Computed values

crystal & space group & case & lab value & theory & remark & result \\
\hline
K2PbO3 & P63/mcm & - & - & r²SCAN & - & ab-plane effective electron mass 0.39 m_0; electron effective mass along [001] 0.50 m_0 \\
Ti₇CrC₈ & Fm3̄m & - & - & r²SCAN & - & bulk elastic modulus 257 GPa \\
Mn₂TiSi & P4/mmm & - & - & r²SCAN & - & calculated band gap E_g 0.00 eV \\
Fe₃(HPO₄)₄·4H₂O & P2₁/c & - & - & r2SCAN+U & - & Pugh's ratio B/G 1.60; P-wave velocity V_P 5.98 km s⁻¹; sound velocity v_T (shear mode) 3.49 km s⁻¹; average speed of sound 3.88 km s⁻¹; Θ_D 546 K; minimum lattice thermal conductivity κ_min 1.6 W m⁻¹ K⁻¹ \\
MgMo2O2(PO4)2 & P-1 & - & - & r2SCAN+U & - & elastic tensor component C45 -14.7 GPa; elastic tensor component C46 12.4 GPa; elastic tensor component C56 5.4 GPa \\
TlHgIBr₂ & P2₁/m & - & - & r2SCAN+rVV10 shifted to the HSE06 gap & - & photon energy at which the direct absorption coefficient reaches 1 μm⁻¹ 3.11 eV; calculated offset of the absorption onset above the band gap 0.19 eV; photon energy at which the direct absorption coefficient reaches 10 μm⁻¹ 3.47 eV; α at 589 nm (direct transitions only) 0.00 per μm; limiting efficiency of a 0.5-micrometre-thick solar cell based on the direct absorption spectrum 3.2 % \\
CdZnMnTe₃ & Imm2 & - & - & r2SCAN+rVV10 & - & ΔE_f -0.52 eV per atom \\
Hf2ZrVN4 & Pmmm & - & - & SevenNet-l3i5 (machine-learned potential) & - & lowest optical phonon frequency at Γ (imaginary shown as negative) 91.76 1/cm \\
GdZrSb & I4/mmm & - & - & r2SCAN+rVV10 & - & resistivity × MFP, worst axis 39.3 ×10⁻¹⁶ Ω m²; degree of spin polarization of the current 36 % \\
Cd₂ZnSe₂S & Cmc2₁ & Al atom occupying a Zn lattice site (AlZn), in the growth environment that most promotes this defect & - & r2SCAN+rVV10 with HSE06 band edges & - & formation energy E_f of the defect with charge +1 for a Fermi level at the top of the valence band -1.49 eV; formation energy E_f of the defect with charge 0 for a Fermi level at the top of the valence band 0.52 eV \\
Ni6Ge2As & P-62m & - & - & r²SCAN & - & lightness (L*) 80; a* 0.00; CIELAB yellow-blue coordinate b* 9; chroma C* 9 \\
Pt₂SiP₆ & P2₁/c & - & - & r²SCAN & - & ΔE_f -0.56 eV per atom \\
ZnGa2GeN4 & I-42m & - & - & r2SCAN+rVV10 & - & bulk elastic modulus 196 GPa \\
Y₂GeCl₂ & - & neutral Cl-on-Ge antisite (ClGe) in a sheet, 45-atom host supercell & - & GGA-PBEsol & - & WF 3.88 eV \\
WC-type MoN & P-6m2 & dilute Ni solute & - & r²SCAN & it replaces Mo & ΔH_sol at saturation 0.66 eV; ΔV -1.5 Å³ per solute atom \\
scandium niobate & C2/m & 600 K & - & r²SCAN & - & phonon frequency at which cumulative κ_lat reaches 50% of the total 77 1/cm; phonon frequency at which cumulative κ_lat reaches 90% of the total 364 1/cm \\
tetragonal adamantane (C₁₀H₁₆) & - & - & - & r2SCAN+rVV10 & - & C 2p orbital occupancy per atom 3.2; occupied C 2p band centre relative to the VBM -3.70 eV; H 1s orbital occupancy per atom 0.8; occupied H 1s band centre relative to the VBM -3.97 eV \\
ReO3-type tungsten trioxide & - & - & WO3 (P21/c): electronic permittivity 5 (300 K) & r²SCAN & - & average high-frequency dielectric constant ε_∞ 7.83 \\
Bi₅V₂O₁₂ & C2 & - & - & r2SCAN+U & has imaginary modes & most negative phonon frequency -65 1/cm; phonon cut-off frequency ν_max 744 1/cm; maximum ω_LO(Γ) 742 1/cm \\
Nb₂V₃Mo₂ & R3̄m & - & - & r²SCAN & - & avg. Bader vol. (Nb) 16.2 Å3; avg. Bader vol. (V) 12.5 Å3; avg. Bader vol. (Mo) 19.0 Å3 \\
V₆Cr₅Co & Immm & - & - & r²SCAN & - & avg. Bader vol. (V) 11.1 Å3; avg. Bader vol. (Cr) 13.5 Å3; avg. Bader vol. (Co) 15.5 Å3 \\
NaLuTe₂ & R3̄m & - & - & vdW-DF-C09 & - & calculated minimum direct band gap 2.231 eV \\
indium niobate & C2/m & Sn atom occupying an In lattice site (SnIn), in the growth environment that most promotes this defect & - & r2SCAN with HSE06 band edges & further charges may be stable & formation energy E_f of the defect with charge +1 for a Fermi level at the top of the valence band -3.06 eV \\
CdGa₄As₄Se & R3m & Cdᵢ diffusion, ion charge: 2, path: the easiest & - & r2SCAN on a learned potential's paths & - & migration energy ΔE_m 0.36 eV \\